Computed values

Task: estimate the r²SCAN result for Ba7Sr16Fe16SnN32 (space group P1).
Answer: volume of the unit cell 1343 Å³ and number of atoms in the cell 72

Task: estimate the r²SCAN+U result for FeCoCa2O6 (space group #2).
Answer: volume of the unit cell (10 atoms) 106.4 Å³